1. Mg₂RuGa₆ (P3̄m1): r²SCAN cell volume (9 atoms) 153.9 Å³
2. HgIn₂PbBr₄ (C2/m): r²SCAN cell volume 535.7 Å³, number of formula units Z 2
3. MnIrAl (I-4m2): GGA-PBE cell volume (6 atoms) 100.9 Å³
4. MoPt₃ (Pmmm): PET-OMat-S (machine-learned potential) cell volume 61.74 Å³, number of formula units Z 1
5. Ag₂Al₂S₃O (Pc): LDA cell volume (Z = 2) 286.9 Å³
6. Ni6AuAg3Sn2 (P3m1): GGA-PBEsol cell volume (Z = 1) 186.5 Å³, volume per atom 15.54 Å³
7. YNiAl (P6̄2m): MACE-MPA-0 (machine-learned potential) cell volume (Z = 3) 165.2 Å³, volume per atom 18.35 Å³
8. NaLiBe₂As₂ (P3̄m1): PET-OMAD-S (machine-learned potential) cell volume 100.2 Å³, number of formula units Z 1
9. Zr₃Co₃Ga₂Si (Amm2): GGA-PBE cell volume (18 atoms) 276.1 Å³
10. KLaSn₂O₆ (P4/mmm): PBEsol+SOC cell volume 133.6 Å³, number of atoms in the cell 10
11. Ba₃B₁₉O₇ (C2): r²SCAN cell volume (116 atoms) 1161 Å³, volume per atom 10.01 Å³
12. TiNbCo₆ (P4/mmm): PET-OMat-S (machine-learned potential) cell volume 94.07 Å³, number of formula units Z 1, volume per atom 11.76 Å³
13. CdZn₃W₄O₁₆ (P2): GGA-PBEsol cell volume 271.2 Å³, number of atoms in the cell 24, volume per atom 11.30 Å³
14. ammonium chloride phase III: r2SCAN+D3 cell volume 54.96 Å³, number of atoms in the cell 6
15. Ca2Fe2Ge2N (C2/m): GGA-PBEsol cell volume (14 atoms) 222.6 Å³
16. Hf2ZrGeO8 (I-42m): HSE06 cell volume (24 atoms) 259.8 Å³, volume per atom 10.83 Å³